{"formula": "La2ScIn3", "sg": "P4/mmm", "xc": "r2SCAN", "energy above hull [meV/atom]": 29, "cohesive energy [eV/atom]": 3.78, "states at Fermi level [per eV per atom]": 0.60, "unenhanced Sommerfeld coefficient [mJ/(mol K²)]": 8.40, "density [g/cm³]": 6.62}